Computed values

## TaSi (space group #71)
DFT (r2SCAN) results
electric field gradient Vzz at Ta: 10.9 ×10²¹ V/m²
asymmetry parameter of the electric field gradient at Ta: 0.89
unsigned quadrupole coupling constant (QCC) of Ta: 833 MHz
maximum tantalum nuclear quadrupole resonance (NQR) frequency: 163 MHz
electric field gradient Vzz at Si: -3.11 ×10²¹ V/m²
asymmetry parameter of the electric field gradient at Si: 0.49

## YUF6 (space group #225)
r2SCAN+U results
valence-band separation Ev1 − Ev2 within the VBM spin channel: 0.00 eV